NbIrSn in F-43m by r2SCAN meta-GGA (remark: signs depend on the cell's orientation) -> electronic contribution to the electro-optic coefficient r41 -1.49 pm/V
MgCdS2 in R3m by r2SCAN meta-GGA (remark: signs depend on the cell's orientation) -> electronic contribution to the electro-optic coefficient r22 -1.13 pm/V, electronic contribution to the electro-optic coefficient r33 1.38 pm/V, electronic contribution to the electro-optic coefficient r13 -0.62 pm/V, electronic contribution to the electro-optic coefficient r51 -0.62 pm/V
InMg2PN4 in Pmn21, #31 by r2SCAN meta-GGA (remark: signs depend on the cell's orientation) -> electronic contribution to the electro-optic coefficient r33 0.51 pm/V, electronic contribution to the electro-optic coefficient r23 -0.16 pm/V, electronic contribution to the electro-optic coefficient r42 -0.15 pm/V, electronic contribution to the electro-optic coefficient r51 -0.55 pm/V, electronic contribution to the electro-optic coefficient r13 -0.51 pm/V
InLaO3 in P63cm, #185 by r2SCAN meta-GGA (remark: signs depend on the cell's orientation) -> electronic contribution to the electro-optic coefficient r33 -0.11 pm/V, electronic contribution to the electro-optic coefficient r13 0.11 pm/V, electronic contribution to the electro-optic coefficient r51 0.11 pm/V
ZnBe2Se3 in Cc by r2SCAN meta-GGA (remark: signs depend on the cell's orientation) -> electronic contribution to the electro-optic coefficient r33 -1.08 pm/V, electronic contribution to the electro-optic coefficient r21 -0.77 pm/V, electronic contribution to the electro-optic coefficient r62 -0.77 pm/V, electronic contribution to the electro-optic coefficient r11 0.80 pm/V, electronic contribution to the electro-optic coefficient r51 0.55 pm/V, electronic contribution to the electro-optic coefficient r23 0.54 pm/V
kesterite ZnAg2SiSe4 by r2SCAN meta-GGA (remark: signs depend on the cell's orientation) -> electronic contribution to the electro-optic coefficient r41 -2.21 pm/V, electronic contribution to the electro-optic coefficient r63 -2.11 pm/V, electronic contribution to the electro-optic coefficient r51 0.50 pm/V, electronic contribution to the electro-optic coefficient r13 0.48 pm/V
Lu3Y13O24 in P1 by r2SCAN meta-GGA (remark: signs depend on the cell's orientation) -> electronic contribution to the electro-optic coefficient r11 0.02 pm/V, electronic contribution to the electro-optic coefficient r23 0.00 pm/V, electronic contribution to the electro-optic coefficient r43 -0.02 pm/V, electronic contribution to the electro-optic coefficient r32 -0.02 pm/V, electronic contribution to the electro-optic coefficient r33 0.00 pm/V, electronic contribution to the electro-optic coefficient r62 -0.01 pm/V
GaZnPS in R3m, #160 by r2SCAN meta-GGA (remark: signs depend on the cell's orientation) -> electronic contribution to the electro-optic coefficient r33 -2.28 pm/V, electronic contribution to the electro-optic coefficient r22 1.36 pm/V, electronic contribution to the electro-optic coefficient r51 0.97 pm/V, electronic contribution to the electro-optic coefficient r13 0.93 pm/V
Bi12GeO20 in I23, #197 by r2SCAN meta-GGA (remark: signs depend on the cell's orientation) -> electronic contribution to the electro-optic coefficient r41 -0.54 pm/V
RbGe3TaO9 in P-6c2, #188 by r2SCAN meta-GGA (remark: signs depend on the cell's orientation) -> electronic contribution to the electro-optic coefficient r22 0.07 pm/V